DFT results

With DD-RSH-CAM, we obtain for C on As's site in BeSiAsP [Cc] a transition level ε(0/−1) measured from the VBM of 0.05 eV and a transition level ε(0/−1) measured down from the CBM of 1.71 eV.
With r²SCAN, we obtain for TiIr₂ [C2/m] a rigidity modulus of 157 GPa and an E of 399 GPa.
Calculations on LiCaUF₈ [I4̄] with r2SCAN+U and HSE06 (remark: signs depend on the cell's orientation) yield a piezoelectric tensor component e14 of 0.33 C m⁻², a piezoelectric tensor component e15 of 0.12 C m⁻², a piezoelectric tensor component e31 of -0.12 C m⁻² and a piezoelectric tensor component e36 of -0.21 C m⁻².
With r²SCAN, we obtain for La₃WO₆(BO₃) [P6₃] a frequency of the strongest IR mode of 1285 1/cm, an IR intensity of the most intense mode of 2476 km/mol, an infrared intensity sum of 13905 km/mol and a maximum polar-mode LO frequency ω_LO of 1321 1/cm.
Calculations on Y₃FeNi₈ [R3̄m] with r²SCAN (remark: metallic, and in good metals electrons carry most of the heat) yield a ratio of bulk to shear moduli (K/G) of 2.42, a speed of sound (longitudinal) of 5.32 km/s, a S-wave velocity V_S of 2.74 km/s, a Debye sound velocity v_D of 3.07 km/s, a Debye temperature (Θ_D) of 376 K and an amorphous limit of the lattice thermal conductivity of 1.0 W/mK.
As measured, the interface of GaN with Si3N4 has a valence band offset of 0.4 eV (Si3N4's edge is the higher, (0001) face, type II alignment, GaN (0001) surface, photoemission). Calculations on amorphous Si3N4 on GaN(0001) with r2SCAN with HSE06 band edges (remark: this method missed its lab check) yield a valence-band offset ΔE_v (barrier for holes) of -0.97 eV and an E_c(Si₃N₄) − E_v(GaN) of 4.74 eV.
With r²SCAN, we obtain for a neutral indium monovacancy (V_In) (site 2 of 3) in In₃Ga₃As₄Sb₂ [Pmm2] (24-atom cell) a mean outward relaxation of the nearest neighbours around the defect of -0.481 Å and a largest displacement of a host atom of 1.021 Å.
With r²SCAN, we obtain for HfZrMoCu [F4̄3m] a reflection dip wavelength λ_dip of 440 nm and a R at the reflectance dip of 43 %.